rhombohedral GaSc₃Se₃S₃ in R3, #146; GGA-PBEsol; volume of the conventional unit cell (hexagonal axes, 30 atoms) 645.1 Å³
rhombohedral Al₂NiRu₄W in R-3m, #166; GGA-PBEsol; volume of the conventional unit cell (hexagonal axes, Z = 3) 319.5 Å³
monoclinic W₂S₃Se in Pm, #6; PET-MAD-S 1.6+D3(BJ) (machine-learned potential); volume of the conventional unit cell 222.7 Å³; number of formula units Z 2; volume per atom 18.56 Å³
hexagonal Pt₄YB in P6/mmm, #191; r²SCAN; volume of the conventional unit cell 193.3 Å³; number of atoms in the cell 12
cubic PtKCsF₆ in F-43m, #216; PET-MAD-S 1.6 (machine-learned potential); volume of the conventional unit cell 661.8 Å³; number of formula units Z 4
Sn3Zn3Se5Te in P3m1; r²SCAN; volume of the conventional unit cell (12 atoms) 368.9 Å³
orthorhombic Mo₃Ti in Cmmm, #65; PET-OMAD-S (machine-learned potential); volume of the conventional unit cell 122.8 Å³; number of atoms in the cell 8
tetragonal Zn₂CaSr in P4/mmm, #123; r²SCAN; volume of the conventional unit cell 107.4 Å³; number of formula units Z 1
Zr7TaN8 in Fm-3m; r²SCAN; volume of the conventional unit cell (Z = 4) 758.4 Å³; volume per atom 11.85 Å³
monoclinic Ni₆TeSe₇ in Cm, #8; rVV10; volume of the conventional unit cell 523.5 Å³; number of atoms in the cell 28
monoclinic vanadyl phosphate (VPO₅) in P2₁/m, #11; r²SCAN; volume of the conventional unit cell (Z = 4) 335.4 Å³; volume per atom 11.98 Å³
tetragonal In₅AlY₂ in I4/mmm, #139; PET-MAD-S 1.6 (machine-learned potential); volume of the conventional unit cell 377.1 Å³; number of formula units Z 2
Mn2ZrSe4 in P-1; r²SCAN; volume of the conventional unit cell (7 atoms) 159.2 Å³; volume per atom 22.74 Å³
rhombohedral Ge₂Si₃ in R3m, #160; GFN1-xTB (tight binding); volume of the conventional unit cell (hexagonal axes, 30 atoms) 687.4 Å³
orthorhombic Pb₂TeS in Pmmm, #47; r2SCAN+rVV10; volume of the conventional unit cell 362.7 Å³; number of formula units Z 3
half-Heusler ScAuSn in F-43m; PBEsol+SOC; volume of the conventional unit cell 263.6 Å³; number of atoms in the cell 12
ScIn2 in Cmmm; r²SCAN; volume of the conventional unit cell (12 atoms) 270.8 Å³
tetragonal In₃CuN₂S₂ in P-4m2, #115; r²SCAN; volume of the conventional unit cell (8 atoms) 145.5 Å³
tetragonal BeCN₂ in I-4m2, #119; r²SCAN; volume of the conventional unit cell (8 atoms) 75.60 Å³; volume per atom 9.450 Å³
B2 rhodium aluminide in Pm-3m, #221; MACE-MPA-0 (machine-learned potential); volume of the conventional unit cell 27.03 Å³; number of formula units Z 1
half-Heusler AlLiGe; LDA; volume of the conventional unit cell 206.7 Å³; number of atoms in the cell 12
Hf3Mn2Fe in P4/mmm; SevenNet-l3i5 (machine-learned potential); volume of the conventional unit cell 95.56 Å³; number of atoms in the cell 6
brookite titanium dioxide; GGA-PBEsol; volume of the conventional unit cell 254.5 Å³; number of atoms in the cell 24
hcp thulium in P6₃/mmc, #194; PET-OMat-S (machine-learned potential); volume of the conventional unit cell (2 atoms) 60.88 Å³
cubic Ca₄S₃O in Pm-3m, #221; revPBE+D3(BJ); volume of the conventional unit cell (Z = 1) 162.9 Å³; volume per atom 20.36 Å³
α-magnesium hydride; r²SCAN; volume of the conventional unit cell (Z = 2) 59.77 Å³
NaAlTe2 in P3m1; BLYP; volume of the conventional unit cell 151.4 Å³; number of atoms in the cell 4; volume per atom 37.85 Å³
Ag2ZnCl6 in P1; r2SCAN+rVV10; volume of the conventional unit cell (Z = 2) 416.2 Å³; volume per atom 23.12 Å³
monoclinic ZrLu₂O₅ in C2/c, #15; HSE; volume of the conventional unit cell (32 atoms) 439.3 Å³; volume per atom 13.73 Å³
tetragonal AlGa₂As₃ in I-4m2, #119; PET-MAD-S 1.6 (machine-learned potential); volume of the conventional unit cell 274.3 Å³; number of atoms in the cell 12
monoclinic InTeS in P2₁/c, #14; r2SCAN+rVV10; volume of the conventional unit cell (12 atoms) 331.3 Å³
monoclinic Sn₃Pb₂MgTe₆ in C2/m, #12; GGA-PBEsol; volume of the conventional unit cell (24 atoms) 748.0 Å³